{"formula": "Sn2Al4PtSc2", "sg": "I4/mmm", "xc": "DFT-PBEsol", "cell volume [Å³]": 349.9, "number of formula units Z": 2}
{"formula": "AgCoF4", "sg": "Cmmm", "xc": "r2SCAN+U", "cell volume (12 atoms) [Å³]": 166.0}
{"formula": "LuLa3Se6", "sg": "Pnnm", "xc": "optB88-vdW", "cell volume (Z = 4) [Å³]": 1095}
{"formula": "K5N3O10", "sg": "Imm2", "xc": "DFT-r2SCAN", "cell volume (36 atoms) [Å³]": 527.0, "volume per atom [Å³]": 14.64}
{"formula": "Ruddlesden-Popper strontium orthostannate", "sg": "I4/mmm", "xc": "rigid-ion Morse (force field)", "cell volume [Å³]": 210.4, "number of atoms in the cell": 14}
{"formula": "Y2PtAu", "sg": "Pmc21", "xc": "DFT-r2SCAN", "cell volume (Z = 2) [Å³]": 183.4}
{"formula": "Cu2BaGeS4", "sg": "I-42m", "xc": "DFT-r2SCAN", "cell volume [Å³]": 343.2, "number of formula units Z": 2}
{"formula": "Dy4Mg2ZrGeO12", "sg": "P-1", "xc": "r2SCAN+rVV10", "cell volume (Z = 1) [Å³]": 229.0}
{"formula": "Cu2Co7Y3", "sg": "R-3m", "xc": "DFT-r2SCAN", "cell volume (hexagonal axes) [Å³]": 533.5, "number of atoms in the cell": 36}
{"formula": "TiMoSi", "sg": "P3m1", "xc": "DFT-r2SCAN", "cell volume (3 atoms) [Å³]": 47.85}
{"formula": "Al4RhMn3", "sg": "Im-3m", "xc": "DFT-r2SCAN", "cell volume [Å³]": 220.2, "number of atoms in the cell": 16}
{"formula": "CrLi2Cl4", "sg": "Cmmm", "xc": "r2SCAN+U", "cell volume [Å³]": 278.9, "number of formula units Z": 2}
{"formula": "Rb4Ru2OCl10", "sg": "I4/mmm", "xc": "r2SCAN+rVV10", "cell volume [Å³]": 901.0, "number of formula units Z": 2}
{"formula": "WVSeTe3", "sg": "P3m1", "xc": "rev-vdW-DF2", "cell volume (6 atoms) [Å³]": 144.1}
{"formula": "CoFe", "sg": "Fd-3m", "xc": "DFT-r2SCAN", "cell volume [Å³]": 181.6, "number of formula units Z": 8}
{"formula": "Al3Be2As3Te2", "sg": "R3m", "xc": "DFT-r2SCAN", "cell volume (hexagonal axes) [Å³]": 685.2, "number of atoms in the cell": 30}